Computed values

Q: What does DFT (r2SCAN) give for intermetallic La₃Rh₈Pd (No. 166)?
A: The mean Bader basin volume V_Bader of La is 20.0 Å3, the mean Bader basin volume V_Bader of Rh is 17.5 Å3 and the mean Bader basin volume V_Bader of Pd is 18.8 Å3.

Task: estimate the r2SCAN+D3(BJ)-ATM result for F2 In1 O6 Se2 Tl1 (No. 6).
Answer: V/N 15 Å^3/atom